Simulation summary

Al2 Cu2 S1 Se2 Te1 [P1, No. 1] by DFT-PBEsol → volume of the conventional unit cell 173.8 Å³, number of formula units Z 1
Au1 In2 O6 Sc1 [P1̄, No. 2] by vdW-DF-cx → unit cell volume (10 atoms) 123.5 Å³, volume per atom 12.35 Å³
Ba2AlNbO6 [Fm-3m] by DFT-HSE06 → volume of the unit cell 501.8 Å³, number of formula units Z 4
HoCuPb [P63/mmc] by DFT-r2SCAN → unit-cell volume (Z = 2) 132.7 Å³
NiAs-type VTe [P63/mmc] by DFT-r2SCAN → volume of the conventional unit cell 92.40 Å³, number of formula units Z 2
Ga1 Hf4 Si1 [I422, No. 97] by BEEF-vdW → unit cell volume 231.2 Å³, number of atoms in the cell 12
F6 Pb1 Rh1 [R3̄m, No. 166] by SevenNet-0 (machine-learned potential) → volume of the conventional unit cell (hexagonal axes) 333.3 Å³, number of atoms in the cell 24
Ag2 Au3 [C2/m, No. 12] by DFT-HSE06 → volume of the unit cell 175.9 Å³, number of formula units Z 2
Ge1 Rh4 Si1 Ti2 [Cmmm, No. 65] by DFT-r2SCAN → unit cell volume 221.4 Å³, number of formula units Z 2, volume per atom 13.83 Å³
CrFeCu4Ge2 [R-3m] by DFT-PBEsol → volume of the conventional unit cell (hexagonal axes) 304.2 Å³, number of atoms in the cell 24
In6 S2 Te7 [C2/m, No. 12] by DFT (LDA) (remark: doubtful: it relaxed to a cell whose proportions differ from the given one's by over 8%) → unit cell volume 826.5 Å³, number of formula units Z 2, volume per atom 27.55 Å³
strontium silicofluoride [R3̄m, No. 166] by r²SCAN+U → volume of the unit cell (hexagonal axes, Z = 3) 279.4 Å³, volume per atom 11.64 Å³